- Ti$_4$Fe$_2$As$_3$ (010) surface (Amm2), film thickness 16.6 Å: r2SCAN meta-GGA (remark: doubtful) electron work function 3.82 eV
- K$_2$WO$_3$ (001) surface (Immm): r2SCAN+rVV10 electron work function 0.98 eV
- ZrCr$_2$ (001) surface (I4$_1$/amd), top layer Zr, then 2 Cr: r2SCAN meta-GGA electron work function 3.32 eV
- Ga$_8$Ge$_2$O$_{15}$ (100) surface (C2/m): r2SCAN meta-GGA electron work function 3.56 eV
- Bi8Se3 (R-3m), (0001) surface, ending in Se over Bi: r2SCAN+rVV10 electron work function 5.07 eV
- Mg3Rh2Zn4 (C2/m), (100) surface, 8.3 Å film: v2-sregTM electron work function 3.86 eV
- DyCu₄Au (F4̄3m), (100) face, outermost layer a half-occupied layer of Au, subsurface 2 Cu: r2SCAN meta-GGA electron work function 4.46 eV
- SrRuAgP (100) surface (P4/nmm), film thickness 7.9 Å: DFT (PBEsol) electron work function 3.82 eV
- Mn$_4$FePtNi$_4$, (110) thin film, ≈9-Å-thick layer with the outermost Mn substituted by Pd, indices in the ordered crystal's lattice basis: HISS (remark: doubtful) electron work function 4.16 eV
- Ni$_5$Zn$_8$ (100) surface (I$\bar{4}$3m), ISPIN = 1: r2SCAN meta-GGA electron work function 4.48 eV
- ScMnGe (0001) surface (P$\bar{6}$2m), top layer Sc$_3$Ge, then Mn$_3$Ge$_2$: r2SCAN meta-GGA electron work function 3.69 eV
- Eu$_2$AuGe$_3$ (010) surface (Fmmm), top layer AuGe$_3$, then 2 Eu: r2SCAN meta-GGA electron work function 4.86 eV
- full-Heusler Ru$_2$VGa (100) surface, top layer a half-occupied layer of Ru, then VGa: r2SCAN meta-GGA electron work function 3.71 eV
- PuIr$_2$Si$_2$ (001) surface (P4/nmm), top layer Pu, then Ir: r2SCAN meta-GGA electron work function 2.37 eV
- CrMoCN (11$\bar{2}$0) surface (P3m1), film thickness 5.6 Å: DFT-LDA electron work function 4.58 eV
- HfNb$_2$C$_2$ (001) surface (Immm): r2SCAN+rVV10 electron work function 2.87 eV
- SrCu$_4$Sn$_2$ (110) surface (I4/mcm), top layer 2 Sr, then Sn: r2SCAN meta-GGA electron work function 2.41 eV
- Ca$_4$Pt$_3$ (10$\bar{1}$1) surface (R$\bar{3}$m), film thickness 4.1 Å: HSE06 hybrid DFT electron work function 2.22 eV
- VRh3 (Pm-3m), (111) surface, 6.5 Å film: DFT-LDA electron work function 5.23 eV
- nickel monophosphide (NiP) (Cmc2$_1$), (110)-oriented surface, top layer Ni, then P: r2SCAN meta-GGA electron work function 4.83 eV
- TmPtP (10$\bar{1}$1) surface (P$\bar{6}$m2), top layer Pt, then Tm: r2SCAN meta-GGA electron work function 3.90 eV
- Cu$_6$Ge (0001) surface (R$\bar{3}$m), top layer Cu, then Cu and Cu: r2SCAN meta-GGA electron work function 4.33 eV
- Ba$_2$Cu$_3$O$_5$ (101) surface (Immm), top layer Ba, then O: r2SCAN meta-GGA electron work function 3.26 eV
- UCu$_2$Ge$_2$ (101) surface (I4/mmm), top layer Cu, then Ge: r2SCAN meta-GGA electron work function 4.67 eV